First-principles data

According to revPBE, nickel has a unit-cell volume (4 atoms) of 44.44 Å³. At the OFR2 level, TaV (Cmmm) shows a unit-cell volume of 62.51 Å³ and a number of atoms in the cell of 4. At the PET-OMat-S (machine-learned potential) level, Co<sub>2</sub>CuTa<sub>3</sub> (P-3m1) shows a unit-cell volume of 87.21 Å³ and a number of formula units Z of 1. According to PET-MAD-S 1.6 (machine-learned potential), W4BS (I-4m2) has a unit-cell volume of 169.8 Å³ and a number of formula units Z of 2. At the r2SCAN level, Lu2ZrO5 (P21/c) shows a unit-cell volume (Z = 8) of 828.2 Å³. At the r2SCAN level, Mn<sub>2</sub>PdZr<sub>3</sub> (P4/mmm) shows a unit-cell volume of 101.2 Å³ and a number of formula units Z of 1. At the rVV10 level, CdN2F2 (C2/m) shows a unit-cell volume of 162.2 Å³ and a number of atoms in the cell of 10. According to r2SCAN, AsKReTe<sub>7</sub>W<sub>5</sub> (P1) has a unit-cell volume (Z = 1) of 388.6 Å³ and a volume per atom of 25.91 Å³. According to r2SCAN, niobium hemicarbide (Pnma) has a unit-cell volume of 168.7 Å³ and a number of formula units Z of 4. At the PBE level, V7Pd (Pm-3) shows a unit-cell volume (8 atoms) of 110.2 Å³. According to r²SCAN+D3(BJ), Al<sub>4</sub>BrClI<sub>2</sub>Se<sub>4</sub> (P1) has a unit-cell volume of 362.9 Å³, a number of atoms in the cell of 12 and a volume per atom of 30.24 Å³. At the r²SCAN0 level, Ir<sub>4</sub>P<sub>4</sub>STe<sub>3</sub> (R3) shows a unit-cell volume (hexagonal axes) of 627.5 Å³, a number of formula units Z of 3 and a volume per atom of 17.43 Å³. At the LDA level, 2H-stannic sulfide shows a unit-cell volume (Z = 1) of 64.24 Å³. At the HSE06 level, ScAl3N4 (Amm2) shows a unit-cell volume of 182.1 Å³ and a number of atoms in the cell of 16. At the r²SCAN+rVV10 level, Br<sub>4</sub>ErGdH<sub>2</sub> (P-6m2) shows a unit-cell volume (Z = 1) of 175.7 Å³. At the r²SCAN+U+rVV10 level, Br<sub>7</sub>Mn<sub>2</sub>Ru (C2/m) shows a unit-cell volume of 1075 Å³ and a number of atoms in the cell of 40. At the PBEsol level, Al<sub>2</sub>GaP<sub>3</sub> (I-4m2) shows a unit-cell volume (12 atoms) of 244.3 Å³ and a volume per atom of 20.36 Å³. According to r2SCAN, Be<sub>2</sub>OsTi (Fm-3m) has a unit-cell volume (Z = 4) of 182.1 Å³ and a volume per atom of 11.38 Å³. At the r2SCAN level, HgS<sub>3</sub>Se<sub>3</sub>Zn<sub>5</sub> (P3m1) shows a unit-cell volume (12 atoms) of 265.8 Å³ and a volume per atom of 22.15 Å³. At the r²SCAN+U level, F<sub>3</sub>LiTi (Fddd) shows a unit-cell volume of 980.8 Å³ and a number of formula units Z of 16. According to r²SCAN+D3(BJ), Ti2NbIn (Cmmm) has a unit-cell volume (8 atoms) of 143.4 Å³. According to PBEsol, NdSiO (C2/m) (remark: not the ground state) has a unit-cell volume of 217.8 Å³ and a number of formula units Z of 4. According to r²SCAN+rVV10, InB2N2As (Fmm2) has a unit-cell volume of 321.6 Å³ and a number of formula units Z of 4. According to r²SCAN+D3(BJ), In<sub>2</sub>N<sub>5</sub>Sc<sub>3</sub> (C2/m) has a unit-cell volume of 235.1 Å³, a number of formula units Z of 2 and a volume per atom of 11.75 Å³. According to rev-vdW-DF2, NbTa2ReTe8 (P3m1) has a unit-cell volume of 317.5 Å³ and a number of atoms in the cell of 12. According to LAK, Br<sub>6</sub>CsPb<sub>2</sub>Rb (P4/mmm) has a unit-cell volume (20 atoms) of 853.2 Å³. At the r²SCAN-L level, TaB2 (R-3m) shows a unit-cell volume (hexagonal axes) of 94.30 Å³ and a number of formula units Z of 3. At the r2SCAN level, Cl<sub>2</sub>HK<sub>3</sub>O<sub>6</sub>PdS<sub>2</sub> (Cmc2<sub>1</sub>) shows a unit-cell volume (Z = 4) of 1106 Å³. According to PBEsol, Cd<sub>2</sub>Pd (I4/mcm) has a unit-cell volume (Z = 4) of 229.1 Å³ and a volume per atom of 19.09 Å³. At the GFN1-xTB (tight binding) level, W12TaMo (P-1) shows a unit-cell volume (Z = 1) of 235.5 Å³. According to r²SCAN+rVV10, C<sub>6</sub>H<sub>12</sub>P<sub>6</sub>O<sub>2</sub>N<sub>8</sub>Cl<sub>6</sub> (P-1) has a unit-cell volume of 511.2 Å³ and a number of formula units Z of 1. According to r2SCAN, Al<sub>4</sub>CuNi (P3m1) has a unit-cell volume of 82.75 Å³, a number of formula units Z of 1 and a volume per atom of 13.79 Å³.